First-principles data

- melt-quenched amorphous Sn₀.₁₄Se₀.₈₆: r2SCAN with HSE06's shift (remark: a learned potential made the glass) n (λ = 1550 nm) 2.804
- melt-quenched amorphous Ag₀.₁₃Te₀.₈₇: r2SCAN with HSE06's shift (remark: a learned potential made the glass) n (λ = 1550 nm) 5.465